Computed values

formula; space group; case; functional; remark; result
La2PdAuO6; R-3, rhombohedral; -; vdW-DF-C09; doubtful: it includes the strain energy of another functional's geometry; formation enthalpy -2.04 eV/atom
Y3GeN; Cmcm, orthorhombic; -; r2SCAN; -; "C11 141 GPa; C12 65.0 GPa; C13 71.6 GPa; C22 145 GPa; C23 56.2 GPa; C33 180 GPa"
Sb in place of Si at the interface of CoSi2(001) on Si(001), sevenfold; -; 1.69×10¹⁴ per cm²; r2SCAN; "a nearly equal site gives another shift; the contact is strongly strained; the reference site may not be converged; an idealized interface; this method failed its lab check"; "E(impurity at interface) − E(impurity in bulk Si) -0.64 eV; energy of segregation to the interface from within CoSi2 -1.03 eV; ΔE for impurity transfer (bulk Si → bulk CoSi2) 0.38 eV"
CuZnAs; P63mc, hexagonal; (11-20) biaxial strain, ε = +2.4%; r2SCAN; -; "density of electronic states g(E) within roughly 0.2 eV on either side of the Fermi level 0.065 states/eV per atom; E_strain 7.109 meV atom⁻¹; direction-averaged in-plane stress σip (positive for tension) 2.577 GPa"
RbSr2CdF8; Pmmm, orthorhombic; -; r2SCAN; -; "convex hull distance ΔE_hull 70 meV atom⁻¹; cohesive energy of the solid 4.22 eV/atom; volumetric mass density 4.39 g/cm3"
Pmmn Cu3Sn(100) on P-6m2 MoP(0001); -; -; r2SCAN+rVV10; -; "ideal work of separation 3.77 J m-2; smallest cross-interface atomic separation 2.54 Å; contact potential difference Φ(Cu3Sn) − Φ(MoP) 0.49 eV"
La4ZnTe3; Cmmm; -; r2SCAN+rVV10; -; "electric field gradient Vzz at Zn 3.62 ×10²¹ V/m²; ηQ(Zn) 0.50; magnitude of CQ(Zn) 10.7 MHz; highest nuclear quadrupole resonance frequency of zinc 3.06 MHz"
ZnAlAsS; R3m, rhombohedral; -; r2SCAN's bands fitted to HSE06's (with spin-orbit coupling); -; Eg used (HSE06+SOC) 2.17 eV
FeNi2B; Pnma; -; r2SCAN; -; "3d-projected electron count per Fe site in the occupied bands 6.6; normalized first moment of the occupied Fe 3d projected density of states about EF -3.29 eV; 3d-projected electron count per Ni site in the occupied bands 8.8; normalized first moment of the occupied Ni 3d projected density of states about EF -2.46 eV; 2p-projected electron count per B site in the occupied bands 2.9; normalized first moment of the occupied B 2p projected density of states about EF -4.87 eV"
CdI2-type zirconium ditelluride; -; neutral point defect v_Te, μ_Te at the Te-rich limit; r2SCAN+rVV10; -; ΔEf 2.79 eV
TiNbNi2; Imma, orthorhombic; -; PBEsol; -; "density of electronic states g(E) within roughly 0.4 eV on either side of the Fermi level 0.753 states/eV per atom; Voigt–Reuss–Hill shear modulus 71.16 GPa; E_Hill 189.5 GPa; maximum phonon frequency at Γ (simulation cell) 278.1 cm-1; enthalpy of mixing ΔH_mix from the P4/nmm end members TiNi and NbNi -39.44 meV atom⁻¹; Poisson's ratio (Hill) 0.332"
AuP10; P-1, triclinic; -; r2SCAN+rVV10; -; "layer thickness between outermost atomic planes 7.86 Å; interlayer d-spacing of the bulk 9.70 Å; nearest atom-pair distance across the interlayer gap 3.12 Å"
Al6P3SbAs2; Cm, monoclinic; lattice parameters set to Ga6P3SbAs2 values; PBEsol; -; min. optical phonon freq. at Γ (imag. as negative) 52.61 cm-1
TaNbNiP; P21/m; -; r2SCAN; -; "intensity reflection coefficient at 450 nm 49 %; intensity reflection coefficient at 550 nm 51 %; intensity reflection coefficient at 633 nm 53 %; intensity reflection coefficient at 650 nm 53 %"
Cu8ZnGe2; Immm, orthorhombic; -; r2SCAN; -; "intensity reflection coefficient at 450 nm 47 %; intensity reflection coefficient at 550 nm 61 %; intensity reflection coefficient at 633 nm 78 %; intensity reflection coefficient at 650 nm 80 %"
Sc5Hf; C2/m, monoclinic; -; r2SCAN; -; magnetic moment per atom 0.00 μ_B/atom